With r2SCAN+U, we obtain for triclinic NiFe$_{3}$V$_{2}$(PO$_{4}$)$_{6}$ [No. 1] a principal EFG component V$_{zz}$ at the Ni site of 0.72 ×10²¹ V/m², an asymmetry parameter η of the Ni EFG tensor of 0.55, an absolute value of eQV_zz/h at the nickel nucleus of 2.84 MHz and a position of the highest-frequency peak in the nickel NQR spectrum of 1.49 MHz.

Calculations on cubic Ca$_{12}$Pd$_{6}$Sn [No. 204] with DFT-r2SCAN yield a principal EFG component V$_{zz}$ at the Ca site of 1.85 ×10²¹ V/m², an asymmetry parameter η of the Ca EFG tensor of 0.15, an absolute value of eQV_zz/h at the calcium nucleus of 1.82 MHz, a position of the highest-frequency peak in the calcium NQR spectrum of 0.390 MHz, a principal EFG component V$_{zz}$ at the Pd site of 5.57 ×10²¹ V/m² and an asymmetry parameter η of the Pd EFG tensor of 0.56.

Calculations on orthorhombic ZrSnSe$_{3}$S [No. 31] with r2SCAN+rVV10 yield a principal EFG component V$_{zz}$ at the Zr site of 5.41 ×10²¹ V/m², an asymmetry parameter η of the Zr EFG tensor of 0.09, an absolute value of eQV_zz/h at the zirconium nucleus of 23.0 MHz, a position of the highest-frequency peak in the zirconium NQR spectrum of 6.90 MHz, a principal EFG component V$_{zz}$ at the Sn site of 6.77 ×10²¹ V/m² and an asymmetry parameter η of the Sn EFG tensor of 0.02.

With DFT-r2SCAN, we obtain for tetragonal YV$_{2}$Co$_{2}$ [No. 139] a principal EFG component V$_{zz}$ at the Co site of -3.88 ×10²¹ V/m², an asymmetry parameter η of the Co EFG tensor of 0.00, an absolute value of eQV_zz/h at the cobalt nucleus of 39.4 MHz and a position of the highest-frequency peak in the cobalt NQR spectrum of 8.45 MHz.

With r2SCAN+rVV10, we obtain for tetradymite (Bi$_{2}$Te$_{2}$S) [No. 166] a principal EFG component V$_{zz}$ at the S site of 0.27 ×10²¹ V/m², an asymmetry parameter η of the S EFG tensor of 0.00, an absolute value of eQV_zz/h at the sulfur nucleus of 0.446 MHz and a position of the highest-frequency peak in the sulfur NQR spectrum of 0.223 MHz.

Calculations on KTlSr2Br6 [R3] with r2SCAN+rVV10 yield a principal EFG component V$_{zz}$ at the K site of 0.75 ×10²¹ V/m², an asymmetry parameter η of the K EFG tensor of 0.00, an absolute value of eQV_zz/h at the potassium nucleus of 1.09 MHz, a position of the highest-frequency peak in the potassium NQR spectrum of 0.545 MHz, a principal EFG component V$_{zz}$ at the Tl site of 4.15 ×10²¹ V/m² and an asymmetry parameter η of the Tl EFG tensor of 0.00.

With DFT-r2SCAN, we obtain for tetragonal CoPd$_{5}$Cu$_{2}$ [No. 139] a principal EFG component V$_{zz}$ at the Co site of -3.38 ×10²¹ V/m², an asymmetry parameter η of the Co EFG tensor of 0.00, an absolute value of eQV_zz/h at the cobalt nucleus of 34.3 MHz, a position of the highest-frequency peak in the cobalt NQR spectrum of 7.36 MHz, a principal EFG component V$_{zz}$ at the Cu site of 1.47 ×10²¹ V/m² and an asymmetry parameter η of the Cu EFG tensor of 0.46.

Calculations on hexagonal Ca$_{6}$RuGa$_{2}$ [No. 189] with DFT-r2SCAN yield a principal EFG component V$_{zz}$ at the Ru site of -0.28 ×10²¹ V/m², an asymmetry parameter η of the Ru EFG tensor of 0.00, an absolute value of eQV_zz/h at the ruthenium nucleus of 3.08 MHz, a position of the highest-frequency peak in the ruthenium NQR spectrum of 0.923 MHz, a principal EFG component V$_{zz}$ at the Ga site of 7.86 ×10²¹ V/m² and an asymmetry parameter η of the Ga EFG tensor of 0.00.

Calculations on CmFeAsO [P4/nmm] with DFT-r2SCAN yield a principal EFG component V$_{zz}$ at the Fe site of -2.26 ×10²¹ V/m², an asymmetry parameter η of the Fe EFG tensor of 0.83, a principal EFG component V$_{zz}$ at the As site of -2.88 ×10²¹ V/m², an asymmetry parameter η of the As EFG tensor of 0.26, an absolute value of eQV_zz/h at the arsenic nucleus of 21.7 MHz and a position of the highest-frequency peak in the arsenic NQR spectrum of 10.9 MHz.

Calculations on C6H8Ag5N3O11S2 [C2/m] with r2SCAN+rVV10 yield a principal EFG component V$_{zz}$ at the S site of -2.14 ×10²¹ V/m², an asymmetry parameter η of the S EFG tensor of 0.71, an absolute value of eQV_zz/h at the sulfur nucleus of 3.60 MHz and a position of the highest-frequency peak in the sulfur NQR spectrum of 1.94 MHz.

Calculations on hexagonal LaPd$_{3}$Ge$_{2}$ [No. 194] with DFT-r2SCAN yield a principal EFG component V$_{zz}$ at the La site of -3.29 ×10²¹ V/m², an asymmetry parameter η of the La EFG tensor of 0.00, an absolute value of eQV_zz/h at the lanthanum nucleus of 16.4 MHz, a position of the highest-frequency peak in the lanthanum NQR spectrum of 3.51 MHz, a principal EFG component V$_{zz}$ at the Ge site of 2.01 ×10²¹ V/m² and an asymmetry parameter η of the Ge EFG tensor of 0.00.

With DFT-r2SCAN, we obtain for tetragonal Y$_{2}$Pt$_{4}$AlSn$_{3}$ [No. 115] a principal EFG component V$_{zz}$ at the Y site of 3.17 ×10²¹ V/m², an asymmetry parameter η of the Y EFG tensor of 0.49, a principal EFG component V$_{zz}$ at the Al site of -0.92 ×10²¹ V/m², an asymmetry parameter η of the Al EFG tensor of 0.00, an absolute value of eQV_zz/h at the aluminum nucleus of 3.26 MHz and a position of the highest-frequency peak in the aluminum NQR spectrum of 0.979 MHz.

Calculations on monoclinic CaPb$_{2}$TeO$_{6}$ [No. 14] with DFT-r2SCAN yield a principal EFG component V$_{zz}$ at the Ca site of -1.88 ×10²¹ V/m², an asymmetry parameter η of the Ca EFG tensor of 0.34, an absolute value of eQV_zz/h at the calcium nucleus of 1.85 MHz, a position of the highest-frequency peak in the calcium NQR spectrum of 0.393 MHz, a principal EFG component V$_{zz}$ at the Pb site of -12.3 ×10²¹ V/m² and an asymmetry parameter η of the Pb EFG tensor of 0.62.

With DFT-r2SCAN, we obtain for Sr2Pd6In [C2/m] a principal EFG component V$_{zz}$ at the Sr site of 1.87 ×10²¹ V/m², an asymmetry parameter η of the Sr EFG tensor of 0.29, an absolute value of eQV_zz/h at the strontium nucleus of 13.8 MHz, a position of the highest-frequency peak in the strontium NQR spectrum of 2.28 MHz, a principal EFG component V$_{zz}$ at the In site of -14.0 ×10²¹ V/m² and an asymmetry parameter η of the In EFG tensor of 0.09.

With r2SCAN+rVV10, we obtain for monoclinic SrBiBSe$_{4}$ [No. 12] a principal EFG component V$_{zz}$ at the Sr site of -2.14 ×10²¹ V/m², an asymmetry parameter η of the Sr EFG tensor of 0.68, an absolute value of eQV_zz/h at the strontium nucleus of 15.8 MHz, a position of the highest-frequency peak in the strontium NQR spectrum of 2.52 MHz, a principal EFG component V$_{zz}$ at the Bi site of -39.2 ×10²¹ V/m² and an asymmetry parameter η of the Bi EFG tensor of 0.51.

Calculations on RbSrMgI5 [C2/c] with r2SCAN+rVV10 yield a principal EFG component V$_{zz}$ at the Rb site of 3.58 ×10²¹ V/m², an asymmetry parameter η of the Rb EFG tensor of 0.24, an absolute value of eQV_zz/h at the rubidium nucleus of 11.6 MHz, a position of the highest-frequency peak in the rubidium NQR spectrum of 5.83 MHz, a principal EFG component V$_{zz}$ at the Sr site of -4.73 ×10²¹ V/m² and an asymmetry parameter η of the Sr EFG tensor of 0.17.